Simulation summary

Pd13S3 in Fd-3m by DFT-r2SCAN => partial DOS of Pd 4d states at E_F per eV and Pd atom 0.64, partial DOS of S 3p states at E_F per eV and S atom 0.65
CoCu2In2 in P3m1, pressure: 8 GPa by DFT-r2SCAN (remark: doubtful) => min. optical phonon freq. at Γ (imag. as negative) 80.67 cm⁻¹
YMgRh in Pnma by DFT-r2SCAN => resistivity × MFP, worst axis 21.8 ×10⁻¹⁶ Ω m²
Ni7Ge8 in P2/m by DFT-r2SCAN => Fermi-level density of states 0.33 per eV per atom